{"formula": "BaNi3V2O8(OH)2", "sg": "R-3m", "xc": "r2SCAN+U", "net spin moment [μ_B/atom]": 0.00}
{"formula": "Sc3Mn3Al7Si5", "sg": "P63/mmc", "xc": "r2SCAN meta-GGA", "net spin moment [μ_B/atom]": 0.00}
{"formula": "RuCo", "sg": "Pmma", "xc": "DFT (PBEsol)", "net spin moment [μ_B/atom]": 0.29}
{"formula": "Eu3N2Cl", "sg": "P63/mmc", "xc": "r2SCAN meta-GGA", "net spin moment [μ_B/atom]": 3.33}
{"formula": "HfNi4Ag", "sg": "F-43m", "xc": "r2SCAN meta-GGA", "net spin moment [μ_B/atom]": 0.00}
{"formula": "RbReCl6", "sg": "R-3", "case": "+1% biaxial (10-10) strain at constant perpendicular cell length", "xc": "DFT (PBEsol)", "net spin moment [μ_B/atom]": 0.25}
{"formula": "CdCoP2O7", "sg": "P1", "xc": "r2SCAN+U", "net spin moment [μ_B/atom]": 0.00}
{"formula": "alpha-O", "sg": "C2/m", "case": "at 1.5 GPa", "xc": "HISS", "net spin moment [μ_B/atom]": 1.00}
{"formula": "BaPb3Fe2Nb2O12", "sg": "Pmn21", "xc": "r2SCAN+U", "net spin moment [μ_B/atom]": 0.00}
{"formula": "Sn4P3", "sg": "R-3m", "xc": "optB86b-vdW", "net spin moment [μ_B/atom]": 0.00}
{"formula": "Nb2SnVS8", "sg": "Pmm2", "xc": "r2SCAN-L", "remark": "doubtful", "net spin moment [μ_B/atom]": 0.20}
{"formula": "Ce4B2N5", "sg": "C2/m", "xc": "r2SCAN meta-GGA", "net spin moment [μ_B/atom]": 0.00}
{"formula": "Co3Pd2Ni3", "sg": "Pmmm", "xc": "r2SCAN meta-GGA", "net spin moment [μ_B/atom]": 1.10}
{"formula": "FeAu7", "sg": "Fm-3m", "xc": "r2SCAN meta-GGA", "net spin moment [μ_B/atom]": 0.00}
{"formula": "Co2FeGa", "sg": "Fm-3m", "xc": "vdW-DF-cx", "net spin moment [μ_B/atom]": 1.25, "lab value": "saturation moment per atom = 1.3 μB (low temperature compared to Tc, SQUID magnetometry)"}
{"formula": "Ba4PdSBr2", "sg": "P2/m", "xc": "r2SCAN+rVV10", "net spin moment [μ_B/atom]": 0.20}